orthorhombic La3Pd4Ge4 [Immm] was studied in DFT (r2SCAN), where its ΔHf equals -0.97 eV/atom.
The (001) face of orthorhombic Ba3CaMg [Cmcm] (9.3 Å film) was studied in SCAN+rVV10, where its work function Φ equals 2.57 eV.
Within DFT (r2SCAN), Ni5Zn [P-62m] is found to have a Ni 3d projected DOS at the Fermi level (states/eV per Ni atom) of 1.47 and a Zn 3d projected DOS at the Fermi level (states/eV per Zn atom) of 0.021.
Within DFT (r2SCAN), monoclinic NbW4Mo [C2/m] is found to have a Nb-site Vzz of 0.86 ×10²¹ V/m², an asymmetry parameter of the electric field gradient at Nb of 0.83, a modulus of the niobium nuclear quadrupole coupling e²Qq/h of 6.62 MHz, a maximum niobium nuclear quadrupole resonance (NQR) frequency of 1.04 MHz, a Mo-site Vzz of 2.21 ×10²¹ V/m² and an asymmetry parameter of the electric field gradient at Mo of 0.27.
Within DFT (r2SCAN), trigonal Zr2CuAuGa2 [P3m1] is found to have a Zr 4d electron count per atom (filled states) of 3.1, a normalized first moment of the occupied Zr 4d projected density of states about EF of -2.28 eV, a Cu 3d electron count per atom (filled states) of 9.6, a normalized first moment of the occupied Cu 3d projected density of states about EF of -3.41 eV, an Au 5d electron count per atom (filled states) of 9.4 and a normalized first moment of the occupied Au 5d projected density of states about EF of -5.64 eV.
rhombohedral Ir3Cu2 [R-3m] was studied in optB88-vdW (remark: doubtful: it includes the strain energy of another functional's geometry), where its ΔHf equals 0.10 eV/atom.
Ni2PdSb6 [P-31m] was studied in DFT (r2SCAN), where its ħω_max equals 31 meV.
Within PBEsol+DMFT, rhombohedral BaIrNiCu [R3m] is found to have a max. long-lived d moment (PM state) of 0.182 Bohr magnetons, a max. instantaneous d moment of 1.004 Bohr magnetons and a m*/m_band of 1.239.
Within DFT (r2SCAN), tetragonal Sc4Pt [I4/m] is found to have a ħω_p of 2.51 eV, an rms Fermi velocity ⟨v_F²⟩^(1/2) of 3.16 ×10⁵ m/s, a ρλ of 26.9 ×10⁻¹⁶ Ω m², a smallest intraband plasma frequency of 1.57 eV, a highest plasma frequency ωp in any direction of 3.75 eV and a product of resistivity and electron mean free path along the most favourable axis of 13.8 ×10⁻¹⁶ Ω m².
Within r2SCAN+D3(BJ), the (0001) face of hexagonal PdAg3 [P63/mmc] (11.6 Å film) (remark: doubtful) is found to have a density of electronic states g(E) within roughly 0.2 eV on either side of the Fermi level of 0.271 states/eV per atom.
LaCoCu [P21/c] was studied in DFT (r2SCAN), where its ρλ along the worst axis equals 29.0 ×10⁻¹⁶ Ω m².
trigonal TlCeMgBr6 [P-31c] was studied in r2SCAN+U, where its hull distance equals 41 meV per atom and its density equals 4.30 g/cm3.